strontium calcium rhodium oxide (SrCaRh2O6) (space group C2/m, No. 12) by DFT-HSE06 → volume of the conventional unit cell 459.7 Å³, number of formula units Z 4
Sc-Pt-Cu compound ScPtCu (space group Cmcm, No. 63) by DFT-r2SCAN → volume of the conventional unit cell (12 atoms) 185.9 Å³
Se1 Te1 W1 (space group P3m1, No. 156) by PET-MAD-S 1.6+D3(BJ) (machine-learned potential) → volume of the conventional unit cell 276.4 Å³, number of formula units Z 4, volume per atom 23.03 Å³
Ge2 Ni6 Si1 (space group P-6, No. 174) by MACE-MPA-0 (machine-learned potential) → volume of the conventional unit cell (9 atoms) 104.6 Å³